We ran r2SCAN on Ag (at 300 K) and found that its frequency ω at which the normalized cumulative κ_L reaches 50% is 82 cm^-1 and its frequency ω at which the normalized cumulative κ_L reaches 90% is 121 cm^-1.

We ran r2SCAN+rVV10 on Sr3In2P4 [Pnnm, orthorhombic] (at 600 K) and found that its frequency ω at which the normalized cumulative κ_L reaches 50% is 44 cm^-1 and its frequency ω at which the normalized cumulative κ_L reaches 90% is 114 cm^-1.

When Na3Sr2TaO6 [C2/m, monoclinic] (at 300 K) is calculated with r2SCAN, the frequency ω at which the normalized cumulative κ_L reaches 50% is 48 cm^-1 and the frequency ω at which the normalized cumulative κ_L reaches 90% is 146 cm^-1.

We ran r2SCAN on CsCr5Se8 [C2/m] (at 600 K) and found that its frequency ω at which the normalized cumulative κ_L reaches 50% is 56 cm^-1 and its frequency ω at which the normalized cumulative κ_L reaches 90% is 120 cm^-1.

When RbBiO2 [C2/c, monoclinic] (at 300 K) is calculated with r2SCAN, the frequency ω at which the normalized cumulative κ_L reaches 50% is 29 cm^-1 and the frequency ω at which the normalized cumulative κ_L reaches 90% is 280 cm^-1.

When Y3(BO3)S3 [P-1, triclinic] (at 600 K) is calculated with r2SCAN, the frequency ω at which the normalized cumulative κ_L reaches 50% is 58 cm^-1 and the frequency ω at which the normalized cumulative κ_L reaches 90% is 159 cm^-1.

When BaYCuCoO5 [P4mm, tetragonal] (at 600 K) is calculated with r2SCAN+U, the frequency ω at which the normalized cumulative κ_L reaches 50% is 69 cm^-1 and the frequency ω at which the normalized cumulative κ_L reaches 90% is 371 cm^-1.

We ran r2SCAN on MnP-type PdSi [Pnma] (at 600 K) and found that its frequency ω at which the normalized cumulative κ_L reaches 50% is 63 cm^-1 and its frequency ω at which the normalized cumulative κ_L reaches 90% is 151 cm^-1.

When Ba2YSe3 [C2/m, monoclinic] (at 300 K) is calculated with r2SCAN+rVV10, the frequency ω at which the normalized cumulative κ_L reaches 50% is 47 cm^-1 and the frequency ω at which the normalized cumulative κ_L reaches 90% is 92 cm^-1.

We ran r2SCAN on Mg2CdO3 [P-3m1, trigonal] (at 600 K) and found that its frequency ω at which the normalized cumulative κ_L reaches 50% is 110 cm^-1 and its frequency ω at which the normalized cumulative κ_L reaches 90% is 344 cm^-1.

We ran r2SCAN+rVV10 on InSiTe3 [C2/m, monoclinic] (at 600 K) and found that its frequency ω at which the normalized cumulative κ_L reaches 50% is 26 cm^-1 and its frequency ω at which the normalized cumulative κ_L reaches 90% is 57 cm^-1.

When BaLaGaO4 [P212121] (at 300 K) is calculated with r2SCAN, the frequency ω at which the normalized cumulative κ_L reaches 50% is 44 cm^-1 and the frequency ω at which the normalized cumulative κ_L reaches 90% is 157 cm^-1.

We ran r2SCAN on IrGe4 [P3121, trigonal] (at 600 K) and found that its frequency ω at which the normalized cumulative κ_L reaches 50% is 42 cm^-1 and its frequency ω at which the normalized cumulative κ_L reaches 90% is 82 cm^-1.

When AgScTe2 [P-3m1, trigonal] (at 300 K) is calculated with r2SCAN+rVV10, the frequency ω at which the normalized cumulative κ_L reaches 50% is 47 cm^-1 and the frequency ω at which the normalized cumulative κ_L reaches 90% is 194 cm^-1.

When Ga2AlN3 [Imm2, orthorhombic] (at 300 K) is calculated with r2SCAN, the frequency ω at which the normalized cumulative κ_L reaches 50% is 109 cm^-1 and the frequency ω at which the normalized cumulative κ_L reaches 90% is 205 cm^-1.

We ran r2SCAN+U on LaCoSeO6 [P312, trigonal] (at 300 K) and found that its frequency ω at which the normalized cumulative κ_L reaches 50% is 84 cm^-1 and its frequency ω at which the normalized cumulative κ_L reaches 90% is 315 cm^-1.